DFT results

[PBEsol] NbTi2C2N (Amm2): unit cell volume (12 atoms) = 126.2 Å³, volume per atom = 10.52 Å³
[r2SCAN] LiAc4RhO8 (Cmmm): unit cell volume = 451.4 Å³, number of atoms in the cell = 28